{"compound": "trigonal CaMg2As2 (0001) grown on hexagonal Na3P (10-10), coincidence cell 2", "method": "r²SCAN+rVV10", "work of separation W_sep [J m⁻²]": 0.589, "minimum distance across the interface d_min [Å]": 2.43, "interface dipole potential [eV]": 0.934}
{"compound": "Sc4SnN2Se", "space_group": "P-6m2", "method": "PBEsol", "lowest ω_opt(Γ) (< 0 if imaginary) [cm^-1]": 74.28, "phonon-limited in-plane resistivity ρ_ab at 300 K [μΩ-cm]": 14.58, "electron-phonon interaction constant lambda": 0.230, "electron mean free path λ (300 K) [nm]": 9.281}
{"compound": "rhombohedral KIn2TiCl6", "space_group": "R3", "method": "r2SCAN", "electronic density of states near the Fermi level (within about 0.2 eV) [states/eV per atom]": 0.495, "spin polarisation in the vicinity of the Fermi level [%]": 100, "largest atomic spin magnetic moment [Bohr magnetons]": 0.911}
{"compound": "tetragonal Cu3Sc3SiSe8", "space_group": "P-4", "method": "r2SCAN", "volume per atom [A^3/atom]": 24.6}
{"compound": "hexagonal dirubidium disulfide", "space_group": "P-62m", "method": "r²SCAN+rVV10", "remark": "without LO-TO splitting", "highest Γ-point phonon frequency [cm^-1]": 484}
{"compound": "orthorhombic Sc8AsP5Se2", "space_group": "Immm", "system": "constrained to the Sc8AsP5S2 lattice", "method": "r2SCAN", "electronic density of states near the Fermi level (within about 0.4 eV) [states/eV per atom]": 0.240}
{"compound": "tetragonal Ra2AuInO4", "space_group": "P4/mmm", "system": "-0.75% isotropic strain within the (110) plane", "method": "PBEsol", "lowest ω_opt(Γ) (< 0 if imaginary) [cm^-1]": 56.25}
{"compound": "orthorhombic Ho2SiO4Se", "space_group": "Pbcm", "method": "r2SCAN", "average second-order on-site IFC of Ho atoms [N/m]": 186, "average second-order on-site IFC of Si atoms [N/m]": 729, "average second-order on-site IFC of O atoms [N/m]": 285, "average second-order on-site IFC of Se atoms [N/m]": 108}
{"compound": "CsGdTe4", "space_group": "P4/nbm", "method": "r²SCAN+rVV10", "Te–Te nearest-neighbor distance [Å]": 2.80, "closest Gd–Te contact distance [Å]": 3.22, "closest Cs–Te contact distance [Å]": 3.90}
{"compound": "rhombohedral Ba12SrCa6", "space_group": "R-3", "method": "r2SCAN", "magnetic moment per atom [μ_B/atom]": 0.04}
{"compound": "triclinic ZnIn2Te3S", "space_group": "P1", "method": "r2SCAN", "remark": "signs depend on the cell's orientation", "NLO coefficient d13 [pm/V]": -7.58, "NLO coefficient d33 [pm/V]": -4.73, "NLO coefficient d16 [pm/V]": 3.68, "NLO coefficient d22 [pm/V]": 2.73}
{"compound": "cubic K2NbSbO6", "space_group": "Fm-3m", "method": "HSE06", "heat of formation [eV/atom]": -2.08}
{"compound": "monoclinic SrAu11Zn", "space_group": "C2/m", "method": "r2SCAN", "ε′(633 nm)": -13, "ε_2 at 633 nm": 11}
{"compound": "cubic Rb3RhH6", "space_group": "Fm-3m", "method": "r2SCAN", "average electron effective mass [m₀]": 0.55}
{"compound": "inverse Heusler Fe2RuGe", "method": "r2SCAN", "L*": 82, "color coordinate a*": -1, "CIELAB b* (+ yellow, − blue)": 12, "C*_ab": 12}
{"compound": "SmScO3", "space_group": "Pnma", "method": "PBE0", "heat of formation [eV/atom]": -3.69}
{"compound": "Sc2ZrZn", "system": "(110)-cut slab, thickness ≈ 9 Å, indices referred to the ordered cell", "method": "LDA", "vacuum work function [eV]": 3.73}
{"compound": "tetragonal MgCdSi2As4", "space_group": "I-4", "system": "hydrogen interstitial defect (H_i), in the growth environment that most promotes this defect", "method": "r²SCAN with HSE06 band edges", "defect formation energy at mid-gap [eV]": 1.72}
{"compound": "tetragonal Zr2TaW3C3", "space_group": "P4/mmm", "method": "r2SCAN", "volume per atom [A^3/atom]": 13.7}
{"compound": "tetragonal La5AsS4", "space_group": "I4/mmm", "method": "r²SCAN+rVV10", "remark": "metallic, and in good metals electrons carry most of the heat", "electronic thermal conductivity at 300 K from the Wiedemann–Franz law (r2SCAN) [W/(m·K)]": 34, "K/G": 1.88, "longitudinal acoustic velocity [km s⁻¹]": 5.00, "v_t [km s⁻¹]": 2.79, "average sound speed v_avg [km s⁻¹]": 3.11, "Debye temperature θ_D [K]": 312, "κ_ph,min [W/(m·K)]": 0.67}
{"compound": "triclinic Li2CeMoF8", "space_group": "P-1", "method": "HSE06", "calculated lowest direct bandgap [eV]": 4.49}
{"compound": "cubic Cs3TeF", "space_group": "Pm-3m", "method": "HSE06", "calculated E_g^dir [eV]": 2.954}
{"compound": "Fe2Co2Al7", "space_group": "C2/m", "method": "r2SCAN", "bulk modulus B [GPa]": 137}
{"compound": "hexagonal FrYPo2", "space_group": "P63/mmc", "method": "MS0", "remark": "doubtful: it includes the strain energy of another functional's geometry", "heat of formation [eV/atom]": -1.15}